DFT results

With PBEsol, we obtain for Ba₈LaYN₁₀ (P4, #75) a volume of the unit cell (20 atoms) of 410.6 Å³.

With r2SCAN+rVV10, we obtain for ordered W₀.₅Mo₀.₅Se₀.₂₅Te₁.₇₅ (Pm, #6) a unit-cell volume of 306.2 Å³ and a number of atoms in the cell of 12.

With optB88-vdW+U, we obtain for infinite-layer CaFeO₂ (P4/mmm, #123) a volume of the conventional unit cell of 50.17 Å³ and a number of formula units Z of 1.

Calculations on ordered Mg₀.₂₅Cd₀.₇₅O (P3m1, #156) with PBE yield a cell volume V (8 atoms) of 125.9 Å³ and a volume per atom of 15.74 Å³.

Calculations on ordered Pb₃Si₀.₅Ge₀.₅O (P4/mmm, #123) with SevenNet-l3i5 (machine-learned potential) yield a unit cell volume of 263.6 Å³ and a number of atoms in the cell of 10.

With rev-vdW-DF2, we obtain for Sb2SeTe2 (C2/m) a volume of the unit cell of 308.8 Å³ and a number of atoms in the cell of 10.

Calculations on Ti₃Sn₄OsO₁₆ (Pmmm, #47) with r2SCAN+rVV10 yield a unit cell volume of 270.2 Å³, a number of formula units Z of 1 and a volume per atom of 11.26 Å³.

With PBE, we obtain for Li2PtGa (F-43m) a cell volume V of 223.7 Å³ and a number of formula units Z of 4.

With PBEsol, we obtain for indium(III) phosphide (P4₂/mnm, #136) a cell volume V of 214.3 Å³, a number of atoms in the cell of 8 and a volume per atom of 26.79 Å³.

Calculations on ordered In₀.₈Al₀.₂Bi (I-4, #82) with PBEsol yield a unit cell volume of 732.7 Å³ and a number of atoms in the cell of 20.

With GFN1-xTB (tight binding), we obtain for SiGe4 (R-3m) a unit-cell volume (hexagonal axes, 30 atoms) of 714.3 Å³.

With r2SCAN, we obtain for wurtzite cuprous iodide a unit-cell volume of 110.8 Å³, a number of atoms in the cell of 4 and a volume per atom of 27.71 Å³.

Calculations on orthorhombic antimony(III) selenide (Pnma, #62) with PET-MAD-S 1.6+D3(BJ) (machine-learned potential) yield a conventional cell volume of 557.4 Å³, a number of formula units Z of 4 and a volume per atom of 27.87 Å³.

Calculations on VPtPdCu (F-43m, #216) with PBEsol yield a unit cell volume (16 atoms) of 216.6 Å³.

Calculations on Pt2Au2Mg3Ag (R-3m) with r2SCAN yield a unit cell volume (hexagonal axes) of 806.9 Å³ and a number of formula units Z of 6.

Calculations on Ti2TaNb3 (Cmmm) with PBEsol yield a unit cell volume (12 atoms) of 205.5 Å³.

With rigid-ion Morse (force field), we obtain for Ti₃SiO₈ (C2/m, #12) a volume of the unit cell (24 atoms) of 237.9 Å³.

Calculations on InBNAs (P3m1, #156) with rev-vdW-DF2 yield a unit cell volume of 64.58 Å³ and a number of formula units Z of 1.

Calculations on Pt₈In₂P (P4/mmm, #123) with PET-OMAD-S (machine-learned potential) yield a unit cell volume (11 atoms) of 172.2 Å³.

With PBE, we obtain for MoRuCo₂ (P4/mmm, #123) a unit-cell volume of 50.00 Å³ and a number of atoms in the cell of 4.

Calculations on PrPt (Pnma, #62) with r2SCAN+D4 yield a unit cell volume of 195.2 Å³ and a number of atoms in the cell of 8.

Calculations on HgZn₄S₃Se₂ (I-4m2, #119) with PET-MAD-S 1.6 (machine-learned potential) yield a unit cell volume of 439.9 Å³ and a number of formula units Z of 2.

Calculations on AuCu₂InSn₄ (P-3m1, #164) with r2SCAN yield a volume of the unit cell (8 atoms) of 176.4 Å³.

With r2SCAN, we obtain for SrCu₃As₂ (C2/m, #12) a unit cell volume (24 atoms) of 429.1 Å³.